{"formula": "Sc4Ag3Ga", "sg": "P4/mmm", "xc": "GGA-PBEsol", "volume of the conventional unit cell [Å³]": 152.5, "number of atoms in the cell": 8}
{"formula": "Ga4AlP5", "sg": "I-4m2", "xc": "GFN1-xTB (tight binding)", "volume of the conventional unit cell [Å³]": 445.3, "number of formula units Z": 2}